Compound & Symmetry & Theory & Cell volume per atom [Å³ per atom] \\
\hline
Ag3AcY2O6 & P6_3/mcm, #193 & r²SCAN & 18.0 \\
BeTi & Pm-3m, #221 & r²SCAN & 12.6 \\
CaSrP2Se6 & Pc, #7 & HSEsol & 25.3 \\
MgTa2Be3 & P63/mmc & r²SCAN & 13.1 \\